r2SCAN+rVV10 run on CsYbCl3 [Pm-3m] finished: energy above hull (E_hull) = 0.0 meV/atom, cohesive energy = 4.01 eV/atom, ρ = 4.44 g cm⁻³, E_form (SOC) = -2.592 eV/atom
r2SCAN run on Ca4NiZn3 [Pmm2] finished: incompressibility = 37 GPa
r2SCAN+rVV10 run on SiSeF8 [F-43m] finished: magnetic moment = 0.00 μ_B/atom
r2SCAN with HSE06's shift run on melt-quenched amorphous Te-In (11 at.% In, balance Te) (remark: a learned potential made the glass) finished: n at 1550 nm = 4.635
r2SCAN run on Mn2CoSn [Imm2] finished: volume scaling exponent of the magnetic moment = 0.61, K = 101 GPa
HSE06 run on Cs2KMoBr6 [Fm-3m] finished: max abs(m) in Mo atomic spheres = 2.24 Bohr magnetons
r2SCAN run on Pt5CdGe [P4/mmm] finished: volume = 16.3 Å³ per atom
r2SCAN run on ScHf3N2 [P-3m1] finished: shear modulus G = 76.2 GPa, elastic modulus (E) = 197 GPa, lateral contraction ratio ν = 0.29, ρ = 10.8 g cm⁻³, K = 158 GPa, elastic anisotropy index Aᵁ = 2.8